Formula & Symmetry & Functional & Mean distance from the S site to its 3 nearest neighbours [Å] \\
\hline
monoclinic HfWMo2S8 & C2, monoclinic & r2SCAN+rVV10 & 2.439 \\